Computed values

B1 GaN was studied in PET-OMAD-S (machine-learned potential), where its cell volume (8 atoms) equals 75.28 Å³. Within DFT-LDA, La$_4$GeP (#123) is found to have a unit cell volume (6 atoms) of 171.6 Å³. Within r2SCAN meta-GGA, V$_4$HfLu$_3$O$_{12}$ (#11) is found to have a volume of the unit cell of 434.8 Å³ and a number of atoms in the cell of 40. LiHfRhGe (F-43m) was studied in DFT (PBEsol), where its unit cell volume (Z = 4) equals 232.8 Å³. Within DFT (PBEsol), CdRb$_2$Cl$_2$Br$_2$ (#139) is found to have a volume of the unit cell (Z = 2) of 453.4 Å³. Sn$_3$TiTe$_8$ (#166) was studied in DFT (PBEsol), where its conventional cell volume (hexagonal axes, 36 atoms) equals 1077 Å³. Sn$_4$C$_2$TeSe (#187) was studied in SevenNet-l3i5 (machine-learned potential) (remark: doubtful: it relaxed to a cell whose proportions differ from the given one's by over 8%), where its cell volume equals 169.5 Å³ and its number of formula units Z equals 1. Ta$_2$La$_4$Na$_2$S$_{11}$O (#1) was studied in r2SCAN meta-GGA, where its conventional cell volume (Z = 1) equals 455.2 Å³. Within r2SCAN+rVV10, B1 MgO is found to have a unit cell volume (Z = 4) of 73.84 Å³. Within DFT (PBE), Al$_4$Ga$_4$Fe$_3$Pr$_3$ (#71) is found to have a conventional cell volume of 527.0 Å³ and a number of atoms in the cell of 28. Mn$_3$NH$_3$S$_3$ (#11) was studied in r2SCAN+rVV10, where its volume of the conventional unit cell equals 266.2 Å³, its number of formula units Z equals 2 and its volume per atom equals 13.31 Å³. cubic TiBaO$_3$ (#221) was studied in DFT (PBEsol), where its volume of the conventional unit cell equals 62.67 Å³ and its number of formula units Z equals 1.